- MgMnRh2 (R-3m): PBEsol single-crystal elastic constant C33 311.5 GPa, single-crystal elastic constant C44 64.56 GPa, maximum spin magnetic moment on a single atom 3.431 μ_B, Poisson's ratio (Voigt–Reuss–Hill average) 0.303, longitudinal wave velocity of the polycrystalline aggregate 5.566 km s⁻¹, transverse elastic wave velocity in the polycrystal 2.958 km s⁻¹
- beta-CoAl: BEEF-vdW single-crystal elastic constant C33 300 GPa, single-crystal elastic constant C44 142 GPa, single-crystal elastic constant C66 142 GPa
- Sc2OsNi (P4/mmm): PBEsol single-crystal elastic constant C33 234.2 GPa, single-crystal elastic constant C44 60.54 GPa, Poisson's ratio (Voigt–Reuss–Hill average) 0.293, longitudinal wave velocity of the polycrystalline aggregate 5.135 km s⁻¹, transverse elastic wave velocity in the polycrystal 2.779 km s⁻¹, elastic-constant Debye temperature TD 369.0 K
- Mg2Hg3S4Se (I-4m2): r2SCAN single-crystal elastic constant C33 65.20 GPa, single-crystal elastic constant C44 24.60 GPa, Poisson's ratio (Voigt–Reuss–Hill average) 0.361, longitudinal wave velocity of the polycrystalline aggregate 3.679 km s⁻¹, transverse elastic wave velocity in the polycrystal 1.716 km s⁻¹, elastic-constant Debye temperature TD 195.7 K
- Mg10Si3O14(OH)4 (Pnn2): BLYP single-crystal elastic constant C33 252 GPa, single-crystal elastic constant C44 75.3 GPa, single-crystal elastic constant C66 73.6 GPa
- spinel FeCr2O4: BEEF-vdW single-crystal elastic constant C33 209 GPa, single-crystal elastic constant C44 83.6 GPa, single-crystal elastic constant C66 83.6 GPa [measured: C44 = 116.7 GPa (chromite, single crystal, 298 K)]
- garnet-type Co3Al2Si3O12: HSEsol single-crystal elastic constant C33 326 GPa, single-crystal elastic constant C44 92.9 GPa, single-crystal elastic constant C66 92.9 GPa
- MnPd3 (P6_3/mmc): PBEsol single-crystal elastic constant C33 286.6 GPa, single-crystal elastic constant C44 42.90 GPa, maximum spin magnetic moment on a single atom 3.956 μ_B, Poisson's ratio (Voigt–Reuss–Hill average) 0.364, longitudinal wave velocity of the polycrystalline aggregate 4.820 km s⁻¹, transverse elastic wave velocity in the polycrystal 2.229 km s⁻¹ [measured: MnPd3 (long-period Cu3Au-type superlattice, I4/mmm): ordered moment = 4.1 μB (powder, for Mn, neutron diffraction)]
- ScPdIn2 (P4/mmm): PBEsol single-crystal elastic constant C33 118.6 GPa, single-crystal elastic constant C44 59.88 GPa, intraband plasma frequency ωp (isotropic average) 4.819 eV, intraband plasma energy for polarisation parallel to the basal plane 4.698 eV, free-carrier plasma energy in the c direction 5.053 eV, orientation-averaged ρλ product 11.22 10⁻¹⁶ Ω m²
- titanite-type CaSi2O5: rev-vdW-DF2 single-crystal elastic constant C33 354 GPa, single-crystal elastic constant C44 22.5 GPa, single-crystal elastic constant C66 88.3 GPa
- Lu4SnC2Sb (P-6m2): PBEsol single-crystal elastic constant C33 185.5 GPa, single-crystal elastic constant C44 59.68 GPa, Poisson's ratio (Voigt–Reuss–Hill average) 0.228, longitudinal wave velocity of the polycrystalline aggregate 4.205 km s⁻¹, transverse elastic wave velocity in the polycrystal 2.497 km s⁻¹, elastic-constant Debye temperature TD 304.7 K
- Ir2ZnGe (P4/mmm): HSE06 single-crystal elastic constant C33 290.8 GPa, single-crystal elastic constant C44 39.57 GPa, Poisson's ratio (Voigt–Reuss–Hill average) 0.399, longitudinal wave velocity of the polycrystalline aggregate 4.410 km s⁻¹, transverse elastic wave velocity in the polycrystal 1.811 km s⁻¹, elastic-constant Debye temperature TD 254.4 K